DFT results

Pt<sub>7</sub>Ga<sub>2</sub>Sn in I4/mmm | DFT-r2SCAN | optical absorption per unit volume of a small spherical particle in water between 400 and 700 nm 14 μm²/μm³ | optical absorption per unit volume of a small spherical particle in water between 700 and 1350 nm 3.3 μm²/μm³
BaRhAuSb<sub>2</sub> in P4/nmm | r2SCAN+rVV10 | optical absorption per unit volume of a small spherical particle in water between 400 and 700 nm 23 μm²/μm³ | optical absorption per unit volume of a small spherical particle in water between 700 and 1350 nm 8.9 μm²/μm³
PdCu<sub>3</sub>Al<sub>4</sub> in P4/mmm | DFT-r2SCAN | optical absorption per unit volume of a small spherical particle in water between 400 and 700 nm 11 μm²/μm³ | optical absorption per unit volume of a small spherical particle in water between 700 and 1350 nm 3.5 μm²/μm³
ZrRhAu<sub>2</sub> in I4/mmm | DFT-r2SCAN | optical absorption per unit volume of a small spherical particle in water between 400 and 700 nm 6.1 μm²/μm³ | optical absorption per unit volume of a small spherical particle in water between 700 and 1350 nm 2.8 μm²/μm³
ZrTi<sub>4</sub>Ir<sub>5</sub> in P4/mmm | DFT-r2SCAN | optical absorption per unit volume of a small spherical particle in water between 400 and 700 nm 8.7 μm²/μm³ | optical absorption per unit volume of a small spherical particle in water between 700 and 1350 nm 4.8 μm²/μm³
Ca<sub>5</sub>Pd<sub>4</sub>Zn in P4/mmm | DFT-r2SCAN | optical absorption per unit volume of a small spherical particle in water between 400 and 700 nm 42 μm²/μm³ | optical absorption per unit volume of a small spherical particle in water between 700 and 1350 nm 3.1 μm²/μm³
CaPdAg<sub>2</sub> in Cmcm | DFT-r2SCAN | optical absorption per unit volume of a small spherical particle in water between 400 and 700 nm 29 μm²/μm³ | optical absorption per unit volume of a small spherical particle in water between 700 and 1350 nm 5.5 μm²/μm³
Y<sub>2</sub>Cu<sub>4</sub>AuGa<sub>3</sub> in P-4m2 | DFT-r2SCAN | optical absorption per unit volume of a small spherical particle in water between 400 and 700 nm 31 μm²/μm³ | optical absorption per unit volume of a small spherical particle in water between 700 and 1350 nm 3.1 μm²/μm³
Sc2MgCoC in P4/mmm | DFT-r2SCAN | optical absorption per unit volume of a small spherical particle in water between 400 and 700 nm 16 μm²/μm³ | optical absorption per unit volume of a small spherical particle in water between 700 and 1350 nm 6.8 μm²/μm³
MnCoCuGa in F-43m | DFT-r2SCAN | optical absorption per unit volume of a small spherical particle in water between 400 and 700 nm 22 μm²/μm³ | optical absorption per unit volume of a small spherical particle in water between 700 and 1350 nm 6.9 μm²/μm³
ZrRhGe in P-62m | DFT-r2SCAN | optical absorption per unit volume of a small spherical particle in water between 400 and 700 nm 11 μm²/μm³ | optical absorption per unit volume of a small spherical particle in water between 700 and 1350 nm 4.3 μm²/μm³